Formula	Symmetry	System	Functional	Remark	Result
orthorhombic Cu2CdSiTe2S2	Fmm2	p-type carriers	r²SCAN+SOC	The undoped crystal's own electrons and holes change the coefficient by 10 μV/K or more up to 10¹⁸ per cm³ at 600 K and up to 10¹⁹ at 900 K, and the second set's often at heavier doping and lower temperature too. Those values, of which some even have their sign reversed, hang on the gap, and on giving electrons and holes the same relaxation time. r2SCAN usually makes a gap too narrow. HSE06 gives these bands a gap of 1.14 eV	Seebeck coefficient at 300 K (doping 1e+18 per cm³) 539 μV/K; Seebeck coefficient at 300 K (doping 1e+19 per cm³) 346 μV/K; Seebeck coefficient at 300 K (doping 1e+20 per cm³) 185 μV/K; Seebeck coefficient at 300 K (doping 1e+21 per cm³) 73 μV/K
orthorhombic SnB2S4	Cccm	p-type carriers	HSE06+SOC	-	Seebeck coefficient at 300 K (doping 1e+18 per cm³) 568 μV/K; Seebeck coefficient at 300 K (doping 1e+19 per cm³) 370 μV/K; Seebeck coefficient at 300 K (doping 1e+20 per cm³) 177 μV/K; Seebeck coefficient at 300 K (doping 1e+21 per cm³) 41 μV/K
10H-ZnS	P63mc	holes	r²SCAN+SOC	-	Seebeck coefficient at 300 K (doping 1e+18 per cm³) 551 μV/K; Seebeck coefficient at 300 K (doping 1e+19 per cm³) 356 μV/K; Seebeck coefficient at 300 K (doping 1e+20 per cm³) 183 μV/K
orthorhombic ordered Hf0.5Ti0.5O2	P2_12_12	p-type carriers	HSE06+SOC	-	Seebeck coefficient at 300 K (doping 1e+18 per cm³) 663 μV/K; Seebeck coefficient at 300 K (doping 1e+19 per cm³) 466 μV/K; Seebeck coefficient at 300 K (doping 1e+20 per cm³) 280 μV/K; Seebeck coefficient at 300 K (doping 1e+21 per cm³) 130 μV/K
Rb2Ba3Cu2Sb2S10	C2/m	electrons	r²SCAN+SOC	-	Seebeck coefficient at 300 K (doping 1e+18 per cm³) -608 μV/K; Seebeck coefficient at 300 K (doping 1e+19 per cm³) -410 μV/K; Seebeck coefficient at 300 K (doping 1e+20 per cm³) -218 μV/K; Seebeck coefficient at 300 K (doping 1e+21 per cm³) -61 μV/K
monoclinic Cu2ZnSiTe2S2	C2	p-type carriers	r²SCAN+SOC	The undoped crystal's own electrons and holes change the coefficient by 10 μV/K or more up to 10¹⁸ per cm³ at 900 K, and the second set's often at heavier doping and lower temperature too. Those values hang on the gap, and on giving electrons and holes the same relaxation time. r2SCAN usually makes a gap too narrow. HSE06 gives these bands a gap of 1.66 eV	Seebeck coefficient at 300 K (doping 1e+18 per cm³) 490 μV/K; Seebeck coefficient at 300 K (doping 1e+19 per cm³) 303 μV/K; Seebeck coefficient at 300 K (doping 1e+20 per cm³) 167 μV/K; Seebeck coefficient at 300 K (doping 1e+21 per cm³) 86 μV/K
triclinic dicalcium phosphate	P1	electron carriers	HSE06+SOC	-	Seebeck coefficient at 300 K (doping 1e+18 per cm³) -407 μV/K; Seebeck coefficient at 300 K (doping 1e+19 per cm³) -216 μV/K; Seebeck coefficient at 300 K (doping 1e+20 per cm³) -71 μV/K
orthorhombic sodium iodate	Pnma	electron carriers	r²SCAN+SOC	-	Seebeck coefficient at 300 K (doping 1e+18 per cm³) -606 μV/K; Seebeck coefficient at 300 K (doping 1e+19 per cm³) -409 μV/K; Seebeck coefficient at 300 K (doping 1e+20 per cm³) -217 μV/K; Seebeck coefficient at 300 K (doping 1e+21 per cm³) -70 μV/K